A (21-34)-oriented surface of Ir1 O6 Y3 [R-3] was studied in r2SCAN, where its surface energy equals 1.42 J m-2.
Within SevenNet-l3i5 (machine-learned potential), the (101) surface of Ca3Mg4 [I4/mmm] (7.4 Å film) is found to have a surface energy of 0.42 J m-2.
The (011) surface of LiCaP [Pnma] was studied in r2SCAN+U, where its surface energy equals 0.98 J m-2.
Within r2SCAN+D3(BJ)+SOC, a (11-20)-oriented surface of Ag1 Au1 Pd1 Sn1 [P3m1] (6.2 Å film) (remark: doubtful: it includes the strain energy of another functional's geometry) is found to have a surface energy of 1.00 J m-2.
A (0001)-oriented surface of 2H-tungsten disulfide [P63/mmc] (S-terminated, with W beneath) was studied in r2SCAN+rVV10, where its surface energy equals 0.19 J m-2.
A (111)-oriented surface of rock-salt neodymium phosphide (terminated by half a plane of Nd, with P beneath) was studied in r2SCAN, where its surface energy equals 1.75 J m-2.
Within r2SCAN, a (100)-oriented surface of ordered HfGa0.5Al0.5 [P4/mmm] is found to have a surface energy of 1.58 J m-2.
A (001)-oriented surface of Ag2 Te4 Ti1 Zn1 [I-42m] was studied in r2SCAN, where its surface energy equals 0.12 J m-2.
Within r2SCAN, the (10-1) surface of Zr2NiCu [P21/m] (no spin) is found to have a surface energy of 1.59 J m-2.
Within r2SCAN, a (114)-oriented surface of B4 Hf1 Ta2 [Immm] is found to have a surface energy of 3.40 J m-2.
Within r2SCAN, the (01-12) surface of Ba3La4O9 [R3] (remark: perhaps lowered by a distortion) is found to have a surface energy of 0.72 J m-2.
A (011)-oriented surface of K1 O10 V4 [Cmcm] (V-terminated, with 2 O, O, 3 O, 2 V, KO, O, V, O, O, O, O, V, O, KO, 2 V, 3 O, O, 2 O, V, V, 2 O, O and 3 O beneath) was studied in r2SCAN, where its surface energy equals 0.42 J m-2.